Simulation summary

DFT-PBE gives CsRbPdBiAs (space group Amm2) a volume of the conventional unit cell of 752.7 Å³, a number of atoms in the cell of 20 and a volume per atom of 37.63 Å³.

DFT (LDA) gives rubidium niobate (RbNbO3) (space group R3m) a cell volume V (hexagonal axes) of 193.3 Å³, a number of formula units Z of 3 and a volume per atom of 12.89 Å³.

DFT-PBEsol predicts that MoNiGe (space group P-6m2) has a volume of the unit cell (Z = 1) of 39.69 Å³.

vdW-DF-C09 gives LaIrSn3 (space group I4mm) a unit cell volume of 251.0 Å³ and a number of formula units Z of 2.

DFT (r2SCAN) gives ordered K0.5Na0.5AuH3 (space group Cmme) a volume of the unit cell of 522.0 Å³, a number of atoms in the cell of 40 and a volume per atom of 13.05 Å³.

PET-MAD-S 1.6+D3(BJ) (machine-learned potential) gives zinc germanium nitride (ZnGeN2) (space group P3m1) a conventional cell volume (4 atoms) of 45.59 Å³.

hybrid DFT (HSE06) gives TaCu2 (space group I4/mmm) a volume of the conventional unit cell (Z = 2) of 84.17 Å³ and a volume per atom of 14.03 Å³.

r2SCAN+SOC gives Ti5TaAl2C4 (space group P3m1) a unit-cell volume of 152.8 Å³ and a number of atoms in the cell of 12.

r2SCAN+rVV10 predicts that PtTeF2 (space group P21/m) has a unit cell volume (8 atoms) of 137.1 Å³.

optB88-vdW predicts that TaTiN2 (space group Imm2) has a conventional cell volume (8 atoms) of 83.43 Å³ and a volume per atom of 10.43 Å³.

PET-OMat-S (machine-learned potential) predicts that AlBiFe2O6 (space group R3) has a cell volume (hexagonal axes, Z = 3) of 343.2 Å³.

r2SCAN+rVV10 predicts that beryllium imide (BeNH) (space group P-3m1) has a unit-cell volume (6 atoms) of 41.28 Å³.